DFT results

| Crystal | Space group | Functional | Result |
|---|---|---|---|
| Li7IrO6 | R3 | r²SCAN | volume of the unit cell (hexagonal axes) 374.6 Å³; number of atoms in the cell 42 |
| Pd | Fm-3m | revTPSS | cell volume 58.37 Å³; number of atoms in the cell 4 |
| TaGe2 | P6222 | r²SCAN | unit cell volume (9 atoms) 144.3 Å³ |
| Ag1 Al8 Ir2 Ni2 Pt3 | Amm2, no. 38 | r²SCAN | cell volume V 439.8 Å³; number of atoms in the cell 32 |
| Ru2 Si5 | P4/mmm, no. 123 | GGA-PBE | volume of the unit cell 212.0 Å³; number of formula units Z 2 |
| MnVF6 | R-3 | r2SCAN+U | unit cell volume (hexagonal axes) 316.3 Å³; number of atoms in the cell 24 |
| Ba2W3O10 | C2/m | r2SCANh | unit cell volume (Z = 4) 806.4 Å³ |
| N2 Rb1 Ta1 | Pna2_1, no. 33 | r²SCAN | unit cell volume (16 atoms) 316.8 Å³; volume per atom 19.80 Å³ |
| Br7 Mn2 Rb3 | P6_3, no. 173 | r2SCAN+U+rVV10 | unit-cell volume 841.0 Å³; number of formula units Z 2 |
| Co1 Mg2 | P6_222, no. 180 | GGA-PBEsol | unit-cell volume 299.2 Å³; number of formula units Z 6 |
| CPNCl2 | P21 | r2SCAN+D4 | unit cell volume 242.4 Å³; number of formula units Z 2; volume per atom 24.24 Å³ |
| bcc nickel | - | GGA-PBE | conventional cell volume 21.98 Å³; number of atoms in the cell 2 |